Calculations on Pt3Ag2 intermetallic (P-3m1) with EAM (force field) yield a conventional cell volume (5 atoms) of 77.05 Å³.
With HSE06, we obtain for CsIn3 (I-4m2) a conventional cell volume (Z = 6) of 869.2 Å³.
With r2SCAN+D4, we obtain for the silver lanthanum oxide AgLaO2 (P63/mmc) a conventional cell volume (8 atoms) of 126.7 Å³.
Calculations on cubic CsGeI3 (Pm-3m) with PBEsol yield a conventional cell volume of 202.5 Å³, a number of formula units Z of 1 and a volume per atom of 40.50 Å³.
Calculations on Mg2GeTiO6 (Cc) with SevenNet-l3i5+D3(BJ) (machine-learned potential) yield a conventional cell volume of 487.9 Å³ and a number of atoms in the cell of 40.
With PBEsol, we obtain for the lithium aluminum gallium iodide Li2AlGaI8 (C2) (remark: doubtful: it relaxed to a cell whose proportions differ from the given one's by over 8%) a conventional cell volume of 935.8 Å³, a number of formula units Z of 2 and a volume per atom of 38.99 Å³.
With r2SCAN, we obtain for Mg2Hg2S3Se (P3m1) a conventional cell volume of 201.4 Å³ and a number of formula units Z of 1.
With PBE+U, we obtain for the potassium cobalt oxide K2Co6O7 (Pnnm) a conventional cell volume of 404.1 Å³ and a number of atoms in the cell of 30.
With r2SCAN, we obtain for the tantalum gold germanide Ta2Au2Ge (P1) a conventional cell volume of 1385 Å³, a number of formula units Z of 16 and a volume per atom of 17.31 Å³.
Calculations on CsNaOsO4 (I-4) with PBEsol yield a conventional cell volume (14 atoms) of 322.4 Å³.
Calculations on AuAgBr6 (P312) with r2SCAN yield a conventional cell volume (8 atoms) of 223.2 Å³.
Calculations on L21 ScPd2Al with PET-OMAD-S (machine-learned potential) yield a conventional cell volume (16 atoms) of 250.6 Å³.
With r2SCAN, we obtain for the calcium ruthenium platinum silicide CaRuPtSi2 (I-4m2) a conventional cell volume (10 atoms) of 168.5 Å³.
Calculations on rock-salt VC with PBEsol yield a conventional cell volume (Z = 4) of 69.91 Å³ and a volume per atom of 8.738 Å³.
Calculations on Cu2Sn2As3Sb (C2) with PBEsol yield a conventional cell volume of 396.2 Å³ and a number of formula units Z of 2.
Calculations on RbAc4Sb3S2 (R3m) with r2SCAN+rVV10 yield a conventional cell volume (hexagonal axes, 30 atoms) of 1101 Å³ and a volume per atom of 36.69 Å³.